Q: What does r²SCAN+rVV10 give for monoclinic C2H6O2N4 [P21/c, #14]?
A: The energy above the ground-state hull is 222 meV per atom, the cohesive energy is 4.24 eV atom⁻¹ and the theoretical density is 1.80 g/cm3.

Task: estimate the r²SCAN+rVV10 result for rhombohedral Ca1 Se3 Sn1 [R-3, #148].
Answer: energy above the ground-state hull 110 meV per atom, cohesive energy 3.85 eV atom⁻¹, theoretical density 4.81 g/cm3 and ΔEf with SOC -1.087 eV atom⁻¹

Q: What does r²SCAN+rVV10 give for monoclinic C6H5N2O6Rb [P21/c, #14]?
A: The energy above the ground-state hull is 477 meV per atom, the cohesive energy is 4.75 eV atom⁻¹ and the theoretical density is 2.25 g/cm3.

Q: What does r²SCAN+U+rVV10 give for monoclinic Br4 Mn1 Rb1 Tl1 [P21/m, #11]?
A: The energy above the ground-state hull is 43 meV per atom, the theoretical density is 4.63 g/cm3 and the ΔEf with SOC is -1.333 eV atom⁻¹.

Q: What does r²SCAN+rVV10 give for monoclinic K1 Rb1 S3 Si1 [C2/m, #12]?
A: The energy above the ground-state hull is 0.0 meV per atom, the cohesive energy is 3.95 eV atom⁻¹ and the theoretical density is 2.49 g/cm3.

Q: What does r²SCAN+rVV10 give for monoclinic Br6 Pb5 S2 [C2/m, #12]?
A: The energy above the ground-state hull is 14 meV per atom, the cohesive energy is 3.28 eV atom⁻¹, the theoretical density is 6.50 g/cm3 and the ΔEf with SOC is -0.830 eV atom⁻¹.

Task: estimate the DFT (r2SCAN) result for rhombohedral Cr1 S6 Sc3 [R-3, #148].
Answer: energy above the ground-state hull 54 meV per atom, cohesive energy 5.19 eV atom⁻¹ and theoretical density 3.12 g/cm3

Task: estimate the r²SCAN+rVV10 result for monoclinic In1 Li1 Se1 Te1 [Cc, #9].
Answer: energy above the ground-state hull 7 meV per atom, cohesive energy 3.25 eV atom⁻¹, theoretical density 4.68 g/cm3 and ΔEf with SOC -0.877 eV atom⁻¹

Task: estimate the r²SCAN+rVV10 result for monoclinic Sn1 Te3 Th1 [P21/m, #11].
Answer: energy above the ground-state hull 21 meV per atom, cohesive energy 4.41 eV atom⁻¹, theoretical density 7.20 g/cm3 and ΔEf with SOC -0.937 eV atom⁻¹

Task: estimate the DFT (r2SCAN) result for monoclinic Ga1 Ir1 Li4 O6 [C2, #5].
Answer: energy above the ground-state hull 25 meV per atom, cohesive energy 4.60 eV atom⁻¹, theoretical density 5.99 g/cm3 and ΔEf with SOC -1.829 eV atom⁻¹

Q: What does DFT (r2SCAN) give for monoclinic F10 Mg1 Zr2 [C2/c, #15]?
A: The energy above the ground-state hull is 43 meV per atom, the cohesive energy is 5.64 eV atom⁻¹ and the theoretical density is 3.82 g/cm3.

Q: What does r²SCAN+rVV10 give for KAgPaTe3 [Cmcm]?
A: The energy above the ground-state hull is 0.0 meV per atom, the cohesive energy is 4.06 eV atom⁻¹, the theoretical density is 6.39 g/cm3 and the ΔEf with SOC is -0.973 eV atom⁻¹.

Task: estimate the r²SCAN+rVV10 result for huangite (CaAl6(SO4)4(OH)12).
Answer: energy above the ground-state hull 0.0 meV per atom, cohesive energy 4.90 eV atom⁻¹ and theoretical density 2.85 g/cm3

Task: estimate the r²SCAN+rVV10 result for triclinic Cl6 H1 Re1 [P-1, #2].
Answer: energy above the ground-state hull 15 meV per atom, cohesive energy 3.06 eV atom⁻¹, theoretical density 3.71 g/cm3 and ΔEf with SOC -0.782 eV atom⁻¹

Q: What does DFT (r2SCAN) give for cubic F7 Li4 Tl1 [F-43m, #216]?
A: The energy above the ground-state hull is 34 meV per atom, the cohesive energy is 3.98 eV atom⁻¹, the theoretical density is 3.80 g/cm3 and the ΔEf with SOC is -2.754 eV atom⁻¹.

Q: What does r²SCAN+U give for tetragonal Ba1 Cs1 O4 Pu1 [I4mm, #107]?
A: The energy above the ground-state hull is 19 meV per atom and the theoretical density is 7.03 g/cm3.